Computed values

Within DFT (PBEsol), trigonal Al2Cu3RhZr2 (P3m1) is found to have a unit cell volume (Z = 1) of 123.2 Å³.

Within r2SCAN meta-GGA, monoclinic Br2Cs2FHRb2 (P2/m) is found to have a cell volume V (Z = 1) of 283.6 Å³.

tetragonal InN3Sc2 (I4/mmm) was studied in DFT-LDA, where its unit cell volume equals 137.0 Å³ and its number of atoms in the cell equals 12.

rhombohedral CrRbSe2 (R3m) was studied in r2SCAN meta-GGA, where its unit cell volume (hexagonal axes) equals 298.6 Å³ and its number of formula units Z equals 3.

Within r2SCAN meta-GGA, hexagonal B4MnV (P-6m2) is found to have a conventional cell volume (Z = 1) of 49.26 Å³ and a volume per atom of 8.210 Å³.

vacancy-ordered double perovskite Br6Cs2Pt (Fm-3m) was studied in r2SCAN+rVV10, where its unit-cell volume equals 1187 Å³ and its number of atoms in the cell equals 36.

Within r2SCAN meta-GGA, cubic CdNSc3 (Pm-3m) is found to have a unit cell volume of 88.40 Å³ and a number of atoms in the cell of 5.

Within WC, γ-Ge3N4 is found to have a volume of the unit cell (56 atoms) of 560.9 Å³ and a volume per atom of 10.02 Å³.

Within DFT (PBE), trigonal Fe2NaO3 (P-3m1) (remark: not the ground state) is found to have a volume of the conventional unit cell of 64.35 Å³, a number of formula units Z of 1 and a volume per atom of 10.72 Å³.

Within r2SCAN meta-GGA, Ba5Ru3O12 (Pnma) is found to have a cell volume V (80 atoms) of 1270 Å³ and a volume per atom of 15.87 Å³.

Within r2SCAN+rVV10, monoclinic BiHg8 (C2/m) is found to have a unit cell volume of 472.7 Å³, a number of atoms in the cell of 18 and a volume per atom of 26.26 Å³.

Within vdW-DF2, tetragonal FeGa3 (P42/mnm) is found to have a cell volume of 285.9 Å³, a number of atoms in the cell of 16 and a volume per atom of 17.87 Å³.